First-principles data

C3Nb2P3V4 (space group C2/c); DFT-r2SCAN; DOS-weighted average of E − E_F over occupied P 3p states -4.38 eV
AgIn2S4 (space group Fd-3m); DFT-r2SCAN; DOS-weighted average of E − E_F over occupied S 3p states -2.24 eV